Computed values

Compound; Space group; System; Method; Density of states within about 0.2 eV of the Fermi level [states/eV per atom]; Energy relative to the unstrained cell [meV/atom]; Mean in-plane stress, positive in tension [GPa]
PbCdSnTe3; P3m1; biaxially strained by +3.6% in the (0001) plane; GGA-PBEsol; 0.045; 14.03; 2.005